First-principles data

| formula | symmetry | functional | CB-edge spin splitting Δ_c from r2SCAN [meV] | r2SCAN k-linear spin-splitting coefficient at the CBM [eV Å] | r2SCAN Rashba fraction of the CBM spin texture [%] | fraction of the CBM spin texture along a single axis (r2SCAN) [%] | r²SCAN-calculated overall uniaxial share of spin polarisation at the conduction band edge [%] | valley splitting at the valence band maximum (r2SCAN) [meV] |
|---|---|---|---|---|---|---|---|---|
| Bi2Ti2O7 | P31 | r2SCAN with spin-orbit coupling | 42 | 0.30 | 64 | 97 | 45 | 0.000 |